When Ba₂CoFeMn₂P₄ [C222, No. 21] is calculated with PBEsol+SOC (remark: doubtful: it includes the strain energy of another functional's geometry), the mixing energy relative to BaMnCoP₂ and BaMnFeP₂ in the I-4m2 structure is -57.08 meV atom⁻¹.